amorphous Hf71Al22Ti7 oxide | r²SCAN+rVV10 (remark: a learned potential made the glass; this method failed its lab check; its conductivities tend to be low) | thermal conductivity at 600 K from Allen-Feldman theory: 1.03 W/(m K)
a-Si–Mg–O (22.5 at.% Si, 16.3 at.% Mg and 61.2 at.% O) | r²SCAN+rVV10 (remark: a learned potential made the glass; this method failed its lab check; its conductivities tend to be low) | thermal conductivity at 600 K from Allen-Feldman theory: 1.26 W/(m K)
a-AsSeS (atomic ratio As:Se:S = 33:53:14) | r²SCAN+rVV10 (remark: a learned potential made the glass; this method failed its lab check; its conductivities tend to be low) | thermal conductivity at 100 K from Allen-Feldman theory: 0.136 W/(m K) | thermal conductivity at 150 K from Allen-Feldman theory: 0.144 W/(m K) | thermal conductivity at 200 K from Allen-Feldman theory: 0.147 W/(m K) | thermal conductivity at 250 K from Allen-Feldman theory: 0.149 W/(m K) | thermal conductivity at 400 K from Allen-Feldman theory: 0.151 W/(m K) | thermal conductivity at 500 K from Allen-Feldman theory: 0.152 W/(m K)
a-Hf–Ti–Si–O (25.7 at.% Hf, 4 at.% Ti, 3.7 at.% Si and 66.7 at.% O) | r²SCAN+rVV10 (remark: a learned potential made the glass; this method failed its lab check; its conductivities tend to be low) | thermal conductivity at 100 K from Allen-Feldman theory: 0.390 W/(m K) | thermal conductivity at 150 K from Allen-Feldman theory: 0.539 W/(m K) | thermal conductivity at 200 K from Allen-Feldman theory: 0.654 W/(m K) | thermal conductivity at 250 K from Allen-Feldman theory: 0.739 W/(m K) | thermal conductivity at 400 K from Allen-Feldman theory: 0.881 W/(m K) | thermal conductivity at 500 K from Allen-Feldman theory: 0.926 W/(m K)
a-Ta–Hf–La–O (22 at.% Ta, 5.7 at.% Hf, 2.4 at.% La and 69.9 at.% O) | r²SCAN+rVV10 (remark: a learned potential made the glass; this method failed its lab check; its conductivities tend to be low) | thermal conductivity at 100 K from Allen-Feldman theory: 0.358 W/(m K) | thermal conductivity at 150 K from Allen-Feldman theory: 0.473 W/(m K) | thermal conductivity at 200 K from Allen-Feldman theory: 0.557 W/(m K) | thermal conductivity at 250 K from Allen-Feldman theory: 0.619 W/(m K) | thermal conductivity at 400 K from Allen-Feldman theory: 0.725 W/(m K) | thermal conductivity at 500 K from Allen-Feldman theory: 0.760 W/(m K)
amorphous Si76La24 oxynitride with 18% N | r²SCAN+rVV10 (remark: a learned potential made the glass; this method failed its lab check; its conductivities tend to be low) | thermal conductivity at 600 K from Allen-Feldman theory: 0.891 W/(m K)
a-Si–Al–O–N (32.1 at.% Si, 7.5 at.% Al, 30.2 at.% O and 30.2 at.% N) | r²SCAN+rVV10 (remark: a learned potential made the glass; this method failed its lab check; its conductivities tend to be low) | thermal conductivity at 100 K from Allen-Feldman theory: 0.470 W/(m K) | thermal conductivity at 150 K from Allen-Feldman theory: 0.733 W/(m K) | thermal conductivity at 200 K from Allen-Feldman theory: 0.932 W/(m K) | thermal conductivity at 250 K from Allen-Feldman theory: 1.08 W/(m K) | thermal conductivity at 400 K from Allen-Feldman theory: 1.35 W/(m K) | thermal conductivity at 500 K from Allen-Feldman theory: 1.44 W/(m K)
amorphous Si3N4 | r²SCAN+rVV10 (remark: a learned potential made the glass; this method failed its lab check; its conductivities tend to be low) | thermal conductivity at 600 K from Allen-Feldman theory: 1.96 W/(m K)
a-In–Sn–O (18.6 at.% In, 17.9 at.% Sn and 63.6 at.% O) | r²SCAN+rVV10 (remark: a learned potential made the glass; this method failed its lab check; its conductivities tend to be low) | thermal conductivity at 600 K from Allen-Feldman theory: 0.917 W/(m K)
a-Si–B–O–N (40.6 at.% Si, 2.1 at.% B, 2.9 at.% O and 54.4 at.% N) | r²SCAN+rVV10 (remark: a learned potential made the glass; this method failed its lab check; its conductivities tend to be low) | thermal conductivity at 600 K from Allen-Feldman theory: 1.85 W/(m K)
amorphous As35Ge23In10Se32 | r²SCAN+rVV10 (remark: a learned potential made the glass; this method failed its lab check; its conductivities tend to be low) | thermal conductivity at 600 K from Allen-Feldman theory: 0.188 W/(m K)
a-Sn–Ga–Zn–O (22 at.% Sn, 11.6 at.% Ga, 2.5 at.% Zn and 63.9 at.% O) | r²SCAN+rVV10 (remark: a learned potential made the glass; this method failed its lab check; its conductivities tend to be low) | thermal conductivity at 600 K from Allen-Feldman theory: 0.978 W/(m K)